At the r2SCAN+rVV10 level, monoclinic InCs2BTe5 [Cc, monoclinic] shows a unit cell volume (36 atoms) of 1425 Å³. At the PBEsol level, Sn$_{5}$Ga$_{3}$ [R$\bar{3}$m, #166] shows a cell volume (hexagonal axes) of 569.2 Å³ and a number of atoms in the cell of 24. According to r2SCAN, KTcO$_{2}$F [P4/mmm, #123] has a cell volume (5 atoms) of 64.35 Å³. According to PBEsol, KScS$_{2}$ [R$\bar{3}$m, #166] has a unit cell volume (hexagonal axes) of 267.1 Å³, a number of atoms in the cell of 12 and a volume per atom of 22.26 Å³.